First-principles data

* CBTS (space group #5), free holes: HSE06 + SOC peak thermoelectric power factor per relaxation time at 300 K 18 ×10¹⁰ W/(m K² s), peak thermoelectric power factor per relaxation time at 600 K 34 ×10¹⁰ W/(m K² s), peak thermoelectric power factor per relaxation time at 900 K 43 ×10¹⁰ W/(m K² s)
* orthorhombic dicalcium silicide (space group #62), n-type conduction: r2SCAN + SOC (remark: The undoped crystal's own electrons and holes change the coefficient by 10 μV/K or more up to 10¹⁸ per cm³ at 600 K and up to 10¹⁹ at 900 K, and the second set's often at heavier doping and lower temperature too. Those values hang on the gap, and on giving electrons and holes the same relaxation time. r2SCAN usually makes a gap too narrow. HSE06 gives these bands a gap of 0.71 eV) peak thermoelectric power factor per relaxation time at 300 K 8.3 ×10¹⁰ W/(m K² s), peak thermoelectric power factor per relaxation time at 600 K 25 ×10¹⁰ W/(m K² s), peak thermoelectric power factor per relaxation time at 900 K 43 ×10¹⁰ W/(m K² s)